Calculated properties

| Compound | Space group | Method | Remark | Result |
|---|---|---|---|---|
| Pd3Ga7 with Al on 7 of 14 Ga sites | - | r2SCAN meta-GGA | it fails the test of stability | relative volume of formation -0.716 %; ΔH_f -0.481 eV/atom; reaction energy for formation from competing phases 0.095 eV/atom |
| Hf2PdCu | P4/mmm, tetragonal | r2SCAN meta-GGA | - | energy above the convex hull 86 meV per atom; cohesive energy per atom 5.54 eV/atom; DOS at the Fermi level 0.91 per eV per atom; bare electronic specific heat coefficient γ 8.56 mJ/(mol K²); theoretical density 12.6 g/cc; E_form (SOC) -0.359 eV/atom |
| Ru5Si3 | Cm | r2SCAN meta-GGA | - | energy above the convex hull 79 meV per atom; cohesive energy per atom 6.10 eV/atom; DOS at the Fermi level 0.57 per eV per atom; bare electronic specific heat coefficient γ 10.72 mJ/(mol K²); theoretical density 9.30 g/cc |
| Y2Pt3GaGe4 | P-4m2, tetragonal | r2SCAN meta-GGA | - | energy above the convex hull 56 meV per atom; cohesive energy per atom 5.20 eV/atom; DOS at the Fermi level 0.24 per eV per atom; bare electronic specific heat coefficient γ 5.6 mJ/(mol K²); theoretical density 10.15 g/cc; E_form (SOC) -0.827 eV/atom |